Calculated properties

[DFT-r2SCAN] Bi4MgRh6 in P-6m2, hexagonal: per-atom electron population of the occupied Rh(4d) states = 8.5, centroid of the occupied Rh 4d PDOS (EF = 0) = -2.24 eV, per-atom electron population of the occupied Bi(6s) states = 1.7, centroid of the occupied Bi 6s PDOS (EF = 0) = -11.87 eV, per-atom electron population of the occupied Bi(6p) states = 3.2, centroid of the occupied Bi 6p PDOS (EF = 0) = -4.12 eV
[DFT-r2SCAN] AsCu3MoSe3 in Pma2, orthorhombic, (201) face (remark: may be polar): γ_surf = 0.7 J/m2
[PET-OMAD-S (machine-learned potential)] BiIn2Sb in I-42d, tetragonal: shear modulus (VRH average) = 18.04 GPa, Young's modulus (Voigt–Reuss–Hill average) = 46.46 GPa, elastic modulus C11 = 52.55 GPa, elastic modulus C12 = 29.07 GPa, elastic modulus C13 = 28.44 GPa, elastic modulus C33 = 51.30 GPa
[DFT-PBEsol] Ge2NiZr2 in C2/m, monoclinic: lowest zone-center optical phonon frequency (negative if imaginary) = 98.50 cm^-1
[r2SCAN+rVV10 with HSE06 band edges] Na3As-type trirubidium antimonide, substitutional O on the Sb site (O_Sb), under the most favorable growth conditions for the defect: formation energy at the VBM for charge state +1 = 0.45 eV, formation energy at the VBM for charge state 0 = 1.08 eV, formation energy at the VBM for charge state -1 = 2.08 eV
[DFT-r2SCAN] Ir2LaPSn in P4/nmm, tetragonal: Im ε_inter at ħω = 3 eV = 13, Im ε_inter at ħω = 5 eV = 9.2
[DFT-r2SCAN] dicobalt boride (Co2B) in I4/mcm, tetragonal, (101) face, top layer Co, then B: γ_surf = 2.8 J/m2
[DFT-r2SCAN] AmLi8O6 in R-3, rhombohedral: size of the spin moment per americium atom with spin-orbit interaction included = 4.45 μB, net spin magnetic moment including spin–orbit interaction = 4.86 μB per formula unit
[DFT-r2SCAN] W2OsB2 in Pnnm: bare Drude plasma energy = 3.75 eV, lowest principal unscreened plasma frequency = 3.16 eV, plasmonic figure of merit −ε′/ε″ at 633 nm = 0.03, solar absorptivity of the opaque material = 37 %, T_lum (film thickness 10 nm) = 17 %, spectral width of the indefinite-permittivity range = 0.00 eV
[r2SCAN+rVV10] AgAuCl6Cs2 in Fm-3m, cubic: bare Drude plasma energy = 2.92 eV, lowest plasmon energy = 2.08 eV, width of the transparency window above the plasmon = 0.00 eV, plasmonic figure of merit −ε′/ε″ at 633 nm = 0.15, solar absorptivity of the opaque material = 59 %, T_lum (film thickness 10 nm) = 88 %
[vdW-DF-C09] AlF6InPb in P312, trigonal: CBM effective mass = 1.57 mₑ
[DFT-HSE06] CaNi2O5 in Pmmn, orthorhombic: high-frequency relative permittivity = 5.19, refr. index = 2.28, refractive index anisotropy (Δn) = 0.710, electronic zero-frequency reflectivity R(0) = 0.152, electronic polarizability volume = 14.3 Å³ per formula unit
[HSE06 + spin-orbit coupling] Al0.75Ga0.25As0.25Sb0.75/AlSb heterojunction, coherently strained to (001)-oriented GaSb: conduction band offset (AlSb relative to Al0.75Ga0.25As0.25Sb0.75) = 0.108 eV, valence band offset (Al0.75Ga0.25As0.25Sb0.75 relative to AlSb) = 0.035 eV, theoretical band gap Eg of Al0.75Ga0.25As0.25Sb0.75 = 1.313 eV, theoretical band gap Eg of AlSb = 1.456 eV
[r2SCAN+rVV10] amorphous Ge20Se50Te30 (remark: a learned potential made the glass): static dielectric constant ε0 = 16.9
[DFT-r2SCAN] CuIn3 in Pnma, orthorhombic: colour parameter L* = 95, a* value = 0.00, colour coordinate b* = 0.00, chroma in the CIE L*a*b* colour space = 0.00
[PET-OMat-S (machine-learned potential)] Cd6MgMnS4Se4 in P2/m, monoclinic: shear modulus (VRH average) = 32.07 GPa, Young's modulus (Voigt–Reuss–Hill average) = 82.52 GPa, largest normal-mode wavenumber at the simulation cell's Brillouin-zone center = 243.7 cm^-1, ΔE_mix vs. R-3m Cd3MnS2Se2 and R-3m Cd3MgS2Se2 = -1.699 meV atom⁻¹, νH = 0.287, longitudinal wave speed cL in a polycrystal = 4.300 km/s
[r2SCAN+U] CaMn2O6Pu in Cm, monoclinic: E_form = -2.7 eV per atom
[r2SCAN + spin-orbit coupling] MgO8P2Sn in C2/m, monoclinic, electrons: thermopower at 600 K for a doping level of 1e+18 cm⁻³ = -515 μV K⁻¹, thermopower at 600 K for a doping level of 1e+19 cm⁻³ = -318 μV K⁻¹, thermopower at 600 K for a doping level of 1e+20 cm⁻³ = -141 μV K⁻¹, thermopower at 600 K for a doping level of 1e+21 cm⁻³ = -41 μV K⁻¹
[DFT-PBEsol] lutetium polonide (LuPo) in Fm-3m, cubic, substitutional La on the Lu site (La_Lu), 1 out of 16: mean density of states in a window of roughly ±0.4 eV centred on EF = 0.706 states/eV per atom
[r2SCAN+rVV10] zinc tin diarsenide (ZnSnAs2) in P-4m2, tetragonal, T/K = 600: cubic-to-harmonic force ratio in percent at classical thermal displacements = 24, percent 4-phonon contribution to τ⁻¹ of heat-carrying phonons = 22, percentage contribution of tunneling to thermal conductivity = 1
[DFT-r2SCAN] BiO5Rh2 in Cmcm, orthorhombic: density of states at the Fermi level with spin-orbit coupling = 0.31 per eV per atom
[r2SCAN+rVV10 and r2SCAN] LiTcO4·3H2O in P6_3mc, hexagonal: maximum squared thickness-shear coupling factor = 0.1 %, max. e31,f (clamped film) = 0.04 C/m², max. energy harvesting FoM = 0.03 GPa
[DFT-r2SCAN] amorphous Ni50Ti28N22 (at.%) (remark: a learned potential made the glass; the alloy has partly unmixed; some cells are partly ordered): cv (harmonic, 100 K) = 0.235 J/(g K), cv (harmonic, 150 K) = 0.334 J/(g K), cv (harmonic, 200 K) = 0.396 J/(g K), cv (harmonic, 250 K) = 0.436 J/(g K), cv (harmonic, 300 K) = 0.462 J/(g K), cv (harmonic, 400 K) = 0.494 J/(g K)
[DFT-r2SCAN] Co6Ir in R-3, rhombohedral: E_form = 0.0 eV per atom